Computed values

## VOBr (Pmmn)
r²SCAN+rVV10 results
interlayer sliding barrier: 4.24 meV/Å²
sliding energy barrier (higher value if there are two interlayer gaps): 4.24 meV/Å²

## tetragonal CdGa2SnAs4 (I-42m, #121), n-type carriers
r²SCAN + spin-orbit coupling results
remark: The undoped crystal's own electrons and holes change the coefficient by 10 μV/K or more up to 10¹⁸ per cm³ at 600 K and up to 10¹⁸ at 900 K, and the second set's often at heavier doping and lower temperature too. Those values hang on the gap, and on giving electrons and holes the same relaxation time. r2SCAN usually makes a gap too narrow. HSE06 gives these bands a gap of 0.57 eV
Seebeck coefficient S at T = 900 K and doping concentration 1e+18 cm⁻³: -124 μV/K
Seebeck coefficient S at T = 900 K and doping concentration 1e+19 cm⁻³: -111 μV/K

## orthorhombic La2O2(O2) (Immm, #71)
r²SCAN shifted to the HSE06 gap results
photon energy at which the direct absorption coefficient reaches 1 μm⁻¹: 5.39 eV
theoretical E_onset − Eg: 0.88 eV
photon energy at which the direct absorption coefficient reaches 10 μm⁻¹: 6.08 eV
coefficient of direct absorption for 589 nm light: 0.00 per μm
ideal solar cell efficiency for a 0.5 μm thick absorber with direct absorption only: 0.0 %

## rhombohedral BaCaAu4Bi2 (R-3m, #166)
r²SCAN+rVV10 results
Ca–Au nearest-neighbor distance: 2.92 Å
Au–Bi nearest-neighbor distance: 3.01 Å
Ba–Au nearest-neighbor distance: 3.33 Å

## Sr2ScAlTe5 (Cmc21)
r²SCAN+rVV10 results
electric field gradient (EFG) Vzz at scandium nuclei: -0.73 ×10²¹ V/m²
ηQ(Sc): 0.77
absolute value of eQV_zz/h at the scandium nucleus: 3.89 MHz
highest zero-field quadrupole resonance frequency of the Sc nuclei: 0.781 MHz
electric field gradient (EFG) Vzz at aluminum nuclei: -1.24 ×10²¹ V/m²
ηQ(Al): 0.63

## monoclinic InSiTe3 (C2/m, #12), T = 600 K
r²SCAN+rVV10 results
κ_lat: 1.2 W/m·K
monoisotopic lattice thermal conductivity: 1.2 W/m·K
lattice thermal conductivity including grain-boundary scattering (100 nm grains): 0.86 W/m·K
thermal diffusivity of the lattice: 0.90 mm²/s
isochoric heat capacity Cv: 1.29 MJ/(m³ K)
heat-capacity-weighted anharmonic phonon linewidth as a percentage of frequency: 5.1

## baddeleyite-type hafnium dioxide, defect pair of substitutional Si on the Hf site and substitutional Ti on the Hf site
PBE0 results
remark: some electrons of Si_Hf–Ti_Hf(-3) may be the host's own; Si_Hf–Ti_Hf(-4) may not be converged
(-3/-4) transition level above the valence band: 5.97 eV

## orthorhombic Ba2MgHfSe5 (Cmc21, #36)
r²SCAN+rVV10 results
E_form: -1.90 eV/atom